First-principles data

Within r2SCAN, harmonic, at constant volume, Bi15ScV16O64 (space group I-4m2) is found to have a harmonic heat capacity at 298 K by r2SCAN of 1843 J/(mol K).

Ir2Ga2Si (space group Pbcn) was studied in r2SCAN, harmonic, at constant volume, where its harmonic heat capacity at 298 K by r2SCAN equals 115.0 J/(mol K).

PtNi7Ge8 (space group P-1) was studied in r2SCAN, harmonic, at constant volume, where its harmonic heat capacity at 298 K by r2SCAN equals 373 J/(mol K).

Sn2MgO5 (space group C2/c) was studied in r2SCAN, harmonic, at constant volume, where its harmonic heat capacity at 298 K by r2SCAN equals 148.8 J/(mol K).